First-principles data

According to DFT (r2SCAN), Ag₂ScInS₄ (space group I4̄) has a Raman shift of the strongest line of 272 cm^-1, an area fraction of the most intense Raman line in per cent of 47, an absolute Raman scattering efficiency of the strongest line of 2700 ×10⁻⁹ per cm per sr, a total Raman scattering efficiency of 5700 ×10⁻⁹ per cm per sr and a mean optical dielectric constant of 6.01.
According to r²SCAN+rVV10 with HSE06 band edges, P63mc CdSe(10-10) on Fm-3m MgSe(100) has a barrier height for holes going from CdSe to MgSe of 0.02 eV and a barrier height for electrons going from MgSe to CdSe of -1.06 eV.
At the DFT (r2SCAN) level, monoclinic CoGe (at 300 K) shows a median free path of the heat carriers of 22 nm, a median velocity of the phonons responsible for heat conduction of 2.9 km/s and a median lifetime of heat-carrying phonons of 6.0 ps.
According to r²SCAN+rVV10, Bi₂Te₃ (space group C2/m) has a mean Bader basin volume V_Bader of Bi of 27.8 Å3 and a mean Bader basin volume V_Bader of Te of 40.5 Å3.
According to r²SCAN+rVV10, GeO (space group Pbcm) has a density ρ of 4.96 g/cm^3.
At the MACE-MPA-0 (machine-learned potential) level, D022 TaAl3 (space group I4/mmm) shows a largest normal-mode wavenumber at the simulation cell's Brillouin-zone center of 375.0 cm^-1.
According to r²SCAN+rVV10 shifted to the HSE06 gap, Tl₃Mn₂USe₆ (space group C2/m) has an index of refraction for b-polarized light (589 nm) of 2.58, a refractive index at 589 nm nearly normal to the bc plane of 2.84 and a refractive index n for 589 nm light polarised at 6° to the c axis of 3.42.
According to DFT (r2SCAN), FeNb₃Se₆ (space group P6₃22) has a formation enthalpy of -0.93 eV/atom.
At the HSEsol level, LiRhSi₂ (space group P2₁/m) shows a DOS near E_F (about ±0.2 eV) of 0.190 states/eV per atom.
At the diffusion Monte Carlo on cohesion (with LDA's fixed nodes) level, LiAlSe2 (space group Pna21) shows an atomisation energy per atom calculated with diffusion QMC of 3.90 eV/atom.
According to DFT (r2SCAN), ZrNi₄Al₂ (space group P2₁/m) has a Ni–Ni nearest-neighbor distance of 2.29 Å, a distance between the nearest nickel and aluminum atoms of 2.34 Å and a distance between the nearest zirconium and nickel atoms of 2.60 Å.
At the r²SCAN+rVV10 level, MnN (space group F4̄3m) (remark: the crystal is unstable) shows an energy released on reaction with solid magnesium of 2.98 eV per Mg atom.